r2SCAN+rVV10 shifted to the HSE06 gap run on Sr₂RbCs₂Cl₇ (I4/mmm) finished: refractive index at long wavelengths = 1.58, electronic permittivity = 2.50, refractive index at 589 nm = 1.60, birefringence at long wavelengths = 0.006, birefringence at 589 nm = 0.006, Abbe number = 47
r2SCAN shifted to the HSE06 gap run on EuAl2S4 (Cccm) finished: refractive index at long wavelengths = 2.05, electronic permittivity = 4.19, refractive index at 589 nm = 2.10, birefringence at long wavelengths = 0.033, birefringence at 589 nm = 0.034, Abbe number = 27
r2SCAN+rVV10 shifted to the HSE06 gap run on SbP₂O₆F₂ (P3̄) finished: refractive index at long wavelengths = 1.73, electronic permittivity = 2.98, refractive index at 589 nm = 1.71, birefringence at long wavelengths = 0.011, birefringence at 589 nm = 0.115, onset of direct absorption at 1 per μm = 1.47 eV
r2SCAN shifted to the HSE06 gap run on CuLi₂O₂F (C2/m) finished: refractive index at long wavelengths = 2.05, electronic permittivity = 4.21, refractive index at 589 nm = 2.18, birefringence at long wavelengths = 0.719, birefringence at 589 nm = 0.867, onset of direct absorption at 1 per μm = 2.94 eV
r2SCAN shifted to the HSE06 gap run on Rb₂CdC₂O₆ (R3̄m) finished: refractive index at long wavelengths = 1.64, electronic permittivity = 2.68, refractive index at 589 nm = 1.65, birefringence at long wavelengths = 0.147, birefringence at 589 nm = 0.157, Abbe number = 60
r2SCAN+rVV10 shifted to the HSE06 gap run on CuAgK₂Cl₄ (Imma) finished: refractive index at long wavelengths = 1.71, electronic permittivity = 2.92, refractive index at 589 nm = 1.73, birefringence at long wavelengths = 0.079, birefringence at 589 nm = 0.082, Abbe number = 40
r2SCAN shifted to the HSE06 gap run on TcCs₃H₈ (I4̄2m) finished: refractive index at long wavelengths = 1.84, electronic permittivity = 3.39, refractive index at 589 nm = 1.89, birefringence at long wavelengths = 0.021, birefringence at 589 nm = 0.031, Abbe number = 23
r2SCAN shifted to the HSE06 gap run on Pu₂CdMgO₈ (Cmmm) finished: refractive index at long wavelengths = 2.45, electronic permittivity = 6.01, refractive index at 589 nm = 2.99, birefringence at long wavelengths = 0.956, birefringence at 589 nm = 2.032, onset of direct absorption at 1 per μm = 2.44 eV
r2SCAN+rVV10 shifted to the HSE06 gap run on K2AuU2Se6 (C2/m) finished: refractive index at long wavelengths = 2.90, electronic permittivity = 8.38, refractive index at 589 nm = 2.29, birefringence at long wavelengths = 1.184, birefringence at 589 nm = 0.709, onset of direct absorption at 1 per μm = 0.92 eV
r2SCAN shifted to the HSE06 gap run on ScMnRbS₃ (Cmcm) finished: refractive index at long wavelengths = 2.26, electronic permittivity = 5.11, refractive index at 589 nm = 2.42, birefringence at long wavelengths = 0.246, birefringence at 589 nm = 0.358, Abbe number = 8.8
r2SCAN shifted to the HSE06 gap run on CsBaB₃H₁₂ (P2₁2₁2) finished: refractive index at long wavelengths = 1.61, electronic permittivity = 2.58, refractive index at 589 nm = 1.62, birefringence at long wavelengths = 0.005, birefringence at 589 nm = 0.005, Abbe number = 47
r2SCAN+rVV10 shifted to the HSE06 gap run on Cs2IBr7 (I4/mmm) finished: refractive index at long wavelengths = 2.46, electronic permittivity = 6.07, refractive index at 589 nm = 3.34, birefringence at long wavelengths = 0.010, birefringence at 589 nm = 0.137, onset of direct absorption at 1 per μm = 2.31 eV